- tetragonal Cr3Re4 [I4/mmm], +2.25% shear strain between [100] and [001]: r²SCAN mean NN distance 2.515 Å, min. Re–1NN distance 2.539 Å, longest Re–neighbour distance in the first coordination sphere 3.188 Å
- orthorhombic GaIrPtSc [Pmmm]: r²SCAN second-order elastic constant C44 138 GPa, second-order elastic constant C55 60.6 GPa, second-order elastic constant C66 59.3 GPa
- wurtzite-derived zinc titanium nitride: r²SCAN pressure derivative of the highest mode frequency 3.3 cm-1/GPa, mode gamma of the highest-energy phonon 0.74, minimum mode Grüneisen parameter for frequencies at or above 50 cm-1 -0.4, elastic bulk modulus 170 GPa
- FeAs2O4 [P42/mbc]: r²SCAN+U conduction-band effective mass 1.00 m_0
- Zn2Sn2Sb3P [C2]: r²SCAN and r²SCAN+rVV10 high-frequency dielectric constant ε_∞ 15.9, ionic contribution to the dielectric constant 1.72, refractive index 3.99, birefringence 0.412, below-gap reflectance 0.359, electronic part of the polarisability (α_el) 45.5 Å³ per formula unit
- Ba2ScAlO5 [Imma]: MACE-MPA-0 (machine-learned potential) lowest zone-center optical phonon frequency (negative if imaginary) 86.09 cm^-1
- trigonal Mo2Se4TaTe2 [P3m1]: r²SCAN+rVV10 spin polarization of the current -37 %
- hexagonal Al2Si4Y3Zn2 [P63/mmc]: r²SCAN B_0 89 GPa